DFT results

| formula | symmetry | functional | unit cell volume (Z = 1) [Å³] |
|---|---|---|---|
| CdZn5O6 | P3m1 | SevenNet-0 (machine-learned potential) | 157.3 |